WTiSi4 in Amm2 / PBEsol / lattice constant a: 3.874 Å / lattice constant b: 3.346 Å / lattice constant c: 12.76 Å / density: 6.908 g/cm³ / mean distance to the nearest neighbour: 2.554 Å / shortest distance between two atoms: 2.502 Å
Ba2TaSbO6 in R3 / HSE06 / computed band gap: 3.65 eV
NbFeCu2S4 in P-42m / PBE / net magnetic moment: 0.00 μB/atom
InScN2 in P-4m2 / PBEsol / mean electron effective mass: 0.27 m_e